Q: What does r²SCAN give for HfIr2B2C [I4/mmm]?
A: The total spin moment is 0.00 μB per formula unit.

Q: What does r2SCAN+rVV10 give for cubic Ba2ZnSbO6 [Fm-3m]?
A: The net moment per formula unit is 1.0 μB.

Task: estimate the r²SCAN result for orthorhombic Ba2Rh5B4 [Fmmm].
Answer: total magnetic moment 0.00 μB per formula unit

Task: estimate the PBEsol result for monoclinic LiAgO2 [C2/m].
Answer: net magnetic moment 0.00 μB/formula unit

Task: estimate the r2SCAN+D4 result for triclinic C3HSe [P-1].
Answer: net moment per formula unit 0.00 μB

Q: What does r2SCAN+rVV10 give for rhombohedral Sn4TeSe7 [R3m]?
A: The magnetic moment is 0.00 μB per formula unit.

Q: What does PBE0 give for cubic SrTiF6 [Fm-3m]?
A: The total magnetic moment per formula unit is 0.00 μB.

Task: estimate the HSE06 result for orthorhombic CsNbTeO6 [Imma].
Answer: net moment per formula unit 0.00 μB

Q: What does r2SCAN+U give for orthorhombic Mg14NiAlO16 [Pmmm]?
A: The net moment per formula unit is 0.00 μB.

Task: estimate the r2SCAN+rVV10 result for triclinic CsKCr3S4 [P1] (remark: the magnetic order is undecided).
Answer: total spin moment per formula unit 0.00 μB

Q: What does r²SCAN give for orthorhombic YZrCo2 [Amm2]?
A: The magnetic moment is 0.00 μB/formula unit.

Task: estimate the r²SCAN result for La2Ni4ZnSb3 [P-4m2].
Answer: total magnetic moment per formula unit 0.00 μB